rhombohedral Mg1 O2 Zn1 (space group R-3m, rhombohedral) by PBEsol -> unit cell volume (hexagonal axes) 114.3 Å³, number of formula units Z 3, volume per atom 9.526 Å³
α-Sn (space group Fd-3m) by r2SCAN -> cell volume 283.1 Å³, number of atoms in the cell 8
Nb4AuZnC2 (space group P-6m2) by r2SCAN -> unit-cell volume (8 atoms) 118.0 Å³
Bi4Se4IBr2Cl (space group Cm) by HSE06+D3(BJ) -> unit-cell volume 739.4 Å³, number of formula units Z 2
Pt6Zn3Al2Ga (space group Cmmm) by r2SCAN -> conventional cell volume (Z = 2) 343.5 Å³, volume per atom 14.31 Å³
tetragonal Ca1 Mg1 Sb1 (space group I4/mmm, tetragonal) by PBEsol+D3 -> unit-cell volume 305.3 Å³, number of formula units Z 4, volume per atom 25.44 Å³
cinnabar (HgS) (space group P3121, trigonal) by r²SCAN+rVV10 -> cell volume V 142.9 Å³, number of formula units Z 3
monoclinic C7 Hf4 Nb2 Ta1 (space group Cm, monoclinic) by PET-MAD-S 1.6 (machine-learned potential) -> unit cell volume 331.3 Å³, number of formula units Z 2
PtPd2Li (space group P4/mmm) by HSEsol -> unit cell volume (Z = 1) 55.27 Å³
MgHfCu4 (space group F-43m) by r2SCAN -> volume of the unit cell (Z = 4) 338.9 Å³
monoclinic ordered Zr0.25Hf0.75Si (space group Pc, monoclinic) by MACE-MPA-0 (machine-learned potential) -> volume of the conventional unit cell (16 atoms) 274.5 Å³
rhombohedral ordered InP0.5As0.5 (space group R-3m, rhombohedral) by PW91 -> volume of the unit cell (hexagonal axes, 12 atoms) 276.6 Å³, volume per atom 23.05 Å³